Task: estimate the r²SCAN+rVV10 result for Sn4Bi3 (space group R-3m).
Answer: elastic shear modulus 24.8 GPa, Young's modulus of elasticity 63.6 GPa, Poisson's ratio ν 0.28, volumetric mass density 8.51 g/cm³, modulus of hydrostatic compression 48.2 GPa and universal anisotropy index A^U 2.3

Task: estimate the r²SCAN with HSE06 band edges result for interstitial H in pyrite-type SnO2.
Answer: (0/1+) CTL above the VBM 2.56 eV and donor ionization energy (0/1+) 0.01 eV

Task: estimate the r²SCAN result for RbMoTeO6 (space group P-31c).
Answer: N(E) within ~0.4 eV of E_F 0.180 states/eV per atom and energy relative to the P312 ordering -0.008 meV/atom

Q: What does r²SCAN give for KCdZn2(BO3)2F (space group P-31c)?
A: The α_e is 2.68, the electron polaron binding energy E_p is 137 meV, the polaronic electron mass is 0.80 mₑ and the ⟨ħω_LO⟩ is 50 meV.

Task: estimate the BEEF-vdW result for RbTlS (space group P3m1).
Answer: cell volume per atom 37.5 Å^3/atom

Q: What does r²SCAN give for CoPt2 (space group P-3m1)?
A: The largest on-site spin moment (sphere-integrated) is 2.19 Bohr magnetons.

Q: What does r²SCAN give for Ge_i migration in zinc-blende BN (neutral charge state)?
A: The 3D migration barrier is 6.01 eV.

Q: What does r²SCAN give for TiTa2Mo3 (space group P4/mmm)?
A: The bulk modulus K is 216 GPa.